DFT results

With r2SCAN meta-GGA, we obtain for BiGe2La2 [P4/mbm, #127] a cell volume V (10 atoms) of 275.0 Å³.
With rev-vdW-DF2, we obtain for Y2CICl [P3m1] a volume of the unit cell of 121.0 Å³, a number of formula units Z of 1 and a volume per atom of 24.19 Å³.
Calculations on Be7C2N2 [Fd-3m, #227] with HSE06 hybrid DFT yield a unit cell volume of 585.2 Å³ and a number of atoms in the cell of 88.
Calculations on CaLi2O4Ti [I-42m, #121] with HSE06 hybrid DFT yield a cell volume (16 atoms) of 179.5 Å³.
With DFT-LDA, we obtain for CdHg3Te4 [P-43m, #215] a unit cell volume of 267.7 Å³, a number of atoms in the cell of 8 and a volume per atom of 33.46 Å³.
Calculations on BaCl2O8 [Fddd, #70] with r2SCAN meta-GGA yield a cell volume of 1227 Å³ and a number of atoms in the cell of 88.
Calculations on TaMoFe4 [F-43m] with r2SCAN meta-GGA yield a volume of the conventional unit cell of 317.3 Å³, a number of formula units Z of 4 and a volume per atom of 13.22 Å³.
Calculations on Ga7InS4Se4 [Cm, #8] with PBE+D3(BJ) yield a unit cell volume (32 atoms) of 756.0 Å³.
With SevenNet-0 (machine-learned potential), we obtain for SrAg2S2 [P-3m1] a volume of the conventional unit cell (Z = 1) of 114.1 Å³ and a volume per atom of 22.81 Å³.
Calculations on Li4IClBr2 [I-4] with WC yield a volume of the unit cell of 407.6 Å³ and a number of atoms in the cell of 16.
Calculations on AuMo2S4Br [Pmm2] with r2SCAN meta-GGA yield a cell volume V (Z = 2) of 354.6 Å³.
With r2SCAN meta-GGA, we obtain for Ba5Bi2O9Cl2 [R-3m] a unit cell volume (hexagonal axes) of 1193 Å³ and a number of formula units Z of 3.
With GGA-PBEsol, we obtain for Fe2MgNb [Fm-3m, #225] a cell volume of 211.4 Å³, a number of formula units Z of 4 and a volume per atom of 13.21 Å³.
Calculations on Co2NiAl5 [R-3m] with MEAM (force field) yield a unit cell volume (hexagonal axes) of 340.8 Å³ and a number of formula units Z of 3.
With EAM (force field), we obtain for CoNiPtTa [F-43m, #216] a cell volume of 213.7 Å³ and a number of formula units Z of 4.
With DFT-LDA, we obtain for SrPd2Al3 [P6/mmm] a cell volume (Z = 1) of 108.4 Å³.
Calculations on AlAu3CuGa3Te8 [P-4, #81] with r2SCAN meta-GGA yield a cell volume (16 atoms) of 469.8 Å³.
Calculations on CuIr2Si3Sr2 [Amm2, #38] with PET-OMat-S (machine-learned potential) yield a volume of the unit cell (16 atoms) of 307.7 Å³.
With r2SCAN meta-GGA, we obtain for Sr3LaNb3O12 [R3] a unit cell volume (hexagonal axes, Z = 3) of 760.9 Å³ and a volume per atom of 13.35 Å³.
Calculations on Rh2TiY [P4/mmm, #123] with r2SCAN meta-GGA yield a conventional cell volume (4 atoms) of 69.00 Å³.
Calculations on B11Li6O22Rb5 [C2, #5] with GGA-PBEsol yield a conventional cell volume of 1093 Å³ and a number of atoms in the cell of 88.
Calculations on HfMgN2 [R-3m, #166] with r2SCAN meta-GGA yield a volume of the conventional unit cell (hexagonal axes, 12 atoms) of 133.4 Å³.
With GGA-PBEsol, we obtain for Sc3PbC [Pm-3m] a cell volume of 91.69 Å³ and a number of formula units Z of 1.
With r2SCAN meta-GGA, we obtain for InMgSn [I4mm, #107] a unit-cell volume (6 atoms) of 146.9 Å³.
With r2SCAN meta-GGA, we obtain for Ge2N2O [Cmc2_1, #36] a cell volume of 276.0 Å³ and a number of atoms in the cell of 20.
With r2SCAN meta-GGA, we obtain for MgO3Zr [R3c, #161] a unit-cell volume (hexagonal axes) of 344.7 Å³ and a number of atoms in the cell of 30.
With r2SCAN meta-GGA, we obtain for Br5Na2Tl3 [C2/m, #12] a conventional cell volume (20 atoms) of 653.2 Å³ and a volume per atom of 32.66 Å³.
With GGA-PBEsol, we obtain for Ho3SnC [Pm-3m] a conventional cell volume (5 atoms) of 110.2 Å³ and a volume per atom of 22.05 Å³.
Calculations on K3S2 [Immm, #71] with r2SCAN+rVV10 yield a volume of the conventional unit cell (20 atoms) of 664.2 Å³ and a volume per atom of 33.21 Å³.
With GGA-PBEsol, we obtain for LiNiPdSb [P4/nmm] a cell volume V (Z = 2) of 113.1 Å³.
Calculations on fluorite-type O2Sn [Fm-3m, #225] with GGA-PBEsol yield a cell volume of 130.6 Å³ and a number of formula units Z of 4.
With PET-OMat-S (machine-learned potential), we obtain for As2BiGaIn3Sb [Cm, #8] a unit cell volume (Z = 2) of 515.5 Å³.